Simulation summary

rigid-ion Morse (force field) run on Mg2SiO4 in Cmc21 finished: conventional cell volume (Z = 4) = 255.4 Å³
GGA-PBEsol run on Al20Ti2La in Fd-3m finished: conventional cell volume (Z = 8) = 3139 Å³
GGA-PBEsol run on L10 IrNb finished: conventional cell volume (2 atoms) = 31.12 Å³, volume per atom = 15.56 Å³
PBE+D3(BJ) run on chalcopyrite ZnSnAs2 in I-42d finished: conventional cell volume (16 atoms) = 409.0 Å³
LDA run on LiO in P-6m2 finished: conventional cell volume = 31.79 Å³, number of atoms in the cell = 4, volume per atom = 7.947 Å³
r²SCAN run on α-CrSr2O4 finished: conventional cell volume (Z = 2) = 180.0 Å³
r²SCAN run on DyCuZnSi2 in I-4m2 finished: conventional cell volume = 161.6 Å³, number of atoms in the cell = 10, volume per atom = 16.16 Å³
r²SCAN run on Al5RuTi in P4/mmm finished: conventional cell volume = 112.0 Å³, number of atoms in the cell = 7